Computed values

We ran GGA-PBEsol on Ga2TaTi3N2 (P3m1, No. 156) and found that its volume of the conventional unit cell is 103.2 Å³ and its number of formula units Z is 1.

When Ni3Pd2CoGeSi5 (Pmm2, No. 25) is calculated with GGA-PBEsol, the volume of the conventional unit cell (Z = 1) is 149.0 Å³.

When TiS2 (P-3m1, No. 164) is calculated with PBE+D3(BJ), the volume of the conventional unit cell (Z = 1) is 53.96 Å³ and the volume per atom is 17.99 Å³.

When BaZnSe2 (Pmc21) is calculated with r2SCAN+rVV10, the volume of the conventional unit cell (Z = 4) is 460.2 Å³.

We ran HSE06+D3 on trigonal SbI3 and found that its volume of the conventional unit cell (hexagonal axes, 24 atoms) is 928.1 Å³.

We ran GGA-PBEsol on Ag3CsBr4 (Pm-3m, No. 221) and found that its volume of the conventional unit cell is 230.8 Å³ and its number of formula units Z is 1.

We ran GAM on AuFe (R-3m, No. 166) and found that its volume of the conventional unit cell (hexagonal axes) is 96.04 Å³, its number of atoms in the cell is 6 and its volume per atom is 16.01 Å³.

When AlBiCl6 (R-3, No. 148) is calculated with PET-OMat-S+D3(BJ) (machine-learned potential), the volume of the conventional unit cell (hexagonal axes) is 577.3 Å³, the number of atoms in the cell is 24 and the volume per atom is 24.05 Å³.

When Ni2Fe3 (I4/mmm, No. 139) is calculated with EAM (force field) (remark: doubtful: it relaxed to a cell whose proportions differ from the given one's by over 8%), the volume of the conventional unit cell is 116.1 Å³ and the number of formula units Z is 2.

When Ho2BeO3(CO3) (R32) is calculated with r²SCAN, the volume of the conventional unit cell (hexagonal axes, 30 atoms) is 364.8 Å³ and the volume per atom is 12.16 Å³.

We ran GGA-PBEsol on WMo5 (C2/m, No. 12) and found that its volume of the conventional unit cell is 184.7 Å³ and its number of formula units Z is 2.

When GaInSr2O5 (Cmc21, No. 36) is calculated with r²SCAN, the volume of the conventional unit cell (36 atoms) is 491.4 Å³.